Computed values

Crystal	Space group	Method	Remark	Result
barium zirconium manganese oxide (Ba2ZrMnO6)	Fm-3m, No. 225	HISS	not the ground state	volume of the unit cell 515.7 Å³; number of formula units Z 4
B6N5Sb	R32, No. 155	GFN1-xTB (tight binding)	doubtful: it relaxed to a cell whose proportions differ from the given one's by over 8%	unit cell volume (hexagonal axes, 36 atoms) 353.2 Å³
α-GaGeTe	-	r2SCAN+D4	-	cell volume V (hexagonal axes) 501.1 Å³; number of atoms in the cell 18
Mg-Rh-In compound MgRhIn	P-62m, No. 189	DFT (r2SCAN)	-	unit cell volume 159.8 Å³; number of atoms in the cell 9
Ag-Zn-Ga compound AgZnGa5	C2/c, No. 15	DFT (r2SCAN)	-	volume of the conventional unit cell 504.3 Å³; number of formula units Z 4; volume per atom 18.01 Å³
Co-Pt-Ni compound CoPt2Ni	P4/mmm, No. 123	DFT (r2SCAN)	-	cell volume 53.23 Å³; number of atoms in the cell 4; volume per atom 13.31 Å³
Ag12AuSb3	Fmm2	PET-MAD-S 1.6 (machine-learned potential)	-	cell volume (Z = 4) 1207 Å³
Rb2K2Au4Se3S	Imm2	DFT (r2SCAN)	-	volume of the unit cell 743.2 Å³; number of formula units Z 2; volume per atom 30.97 Å³
NaAgSc2Te2Se2	P4/mmm, No. 123	DFT (PBEsol)	-	volume of the conventional unit cell 185.0 Å³; number of formula units Z 1; volume per atom 23.13 Å³
Mg2ZnSiO5	Cmme, No. 67	SevenNet-l3i5 (machine-learned potential)	-	unit cell volume (Z = 4) 390.1 Å³; volume per atom 10.84 Å³
SrCoF4	Cmcm	DFT (PBEsol)	-	volume of the unit cell 334.4 Å³; number of formula units Z 4
IrPdCuGa	F-43m	optB88-vdW	-	unit cell volume (Z = 4) 223.6 Å³
aluminum vanadium oxide (AlV2O4)	P21/m, No. 11	DFT (r2SCAN)	-	volume of the conventional unit cell 285.6 Å³; number of formula units Z 4; volume per atom 10.20 Å³
La2Mg3Al	R-3m	DFT (r2SCAN)	-	cell volume V (hexagonal axes, Z = 3) 476.1 Å³
silver copper iodide (AgCu5I6)	Pm, No. 6	SevenNet-l3i5 (machine-learned potential)	-	unit cell volume 349.4 Å³; number of atoms in the cell 12; volume per atom 29.12 Å³
lanthanum cobalt palladium carbide (La2CoPdC)	P4/mmm, No. 123	PET-OMat-S (machine-learned potential)	-	conventional cell volume 102.3 Å³; number of formula units Z 1